According to r2SCAN meta-GGA, VMoIrPt (space group Pmmm) has a V 3d electron count per atom (filled states) of 3.8, a V 3d-band center vs. E_F (occupied states) of -2.02 eV, a Mo 4d electron count per atom (filled states) of 5.3, a Mo 4d-band center vs. E_F (occupied states) of -2.92 eV, an Ir 5d electron count per atom (filled states) of 7.9 and an Ir 5d-band center vs. E_F (occupied states) of -3.55 eV.